Simulation summary

Ba₄O₃F (Pm-3m); r²SCAN; reflectance trough wavelength 560 nm; R at the reflectance dip 0.0 %
ScTiIr (Pnma); r²SCAN; reflectance trough wavelength 530 nm; R at the reflectance dip 41 %
CaLaCuSi3 (Fmmm); r²SCAN; reflectance trough wavelength 470 nm; R at the reflectance dip 41 %
HoB2C2 (P4/mbm); r²SCAN; reflectance trough wavelength 440 nm; R at the reflectance dip 21 %
Y₅PtS₄ (I4/mmm); r²SCAN; reflectance trough wavelength 440 nm; R at the reflectance dip 18 %
Ba4Sn2F (I4/mmm); r²SCAN; reflectance trough wavelength 420 nm; R at the reflectance dip 30 %
La₃Se₅ (P6₃/mcm); r2SCAN+rVV10; reflectance trough wavelength 710 nm; R at the reflectance dip 19 %
ordered Ba₀.₅Ca₀.₅Ga (Pnma); r²SCAN; reflectance trough wavelength 390 nm; R at the reflectance dip 36 %
Y₂Co₃Al (P6₃/mmc); r²SCAN; reflectance trough wavelength 480 nm; R at the reflectance dip 53 %
Sr₃In₉Ge₂ (Immm); r²SCAN; reflectance trough wavelength 610 nm; R at the reflectance dip 62 %
Ti₄Rh₅Cu (P4/mmm); r²SCAN; reflectance trough wavelength 700 nm; R at the reflectance dip 50 %
La₂MgRh₄Ge₃ (P-4m2); r²SCAN; reflectance trough wavelength 670 nm; R at the reflectance dip 46 %
LaAg₂Au₂ (I4/mmm); r²SCAN; reflectance trough wavelength 670 nm; R at the reflectance dip 55 %
La₄AsS₃ (I4/mmm); r2SCAN+rVV10; reflectance trough wavelength 610 nm; R at the reflectance dip 9 %
Fe₃Rh₂Pd (P4/mmm); r²SCAN; reflectance trough wavelength 540 nm; R at the reflectance dip 55 %
TiTa₂Nb (Fm-3m); r²SCAN; reflectance trough wavelength 530 nm; R at the reflectance dip 42 %